Simulation summary

We ran r2SCAN with HSE06 band edges on a Si monovacancy (VSi) in β-Si3N4 (space group P6_3/m, hexagonal) and found that its emission FWHM at room temperature for electron capture in charge state -3 is 0.67 eV.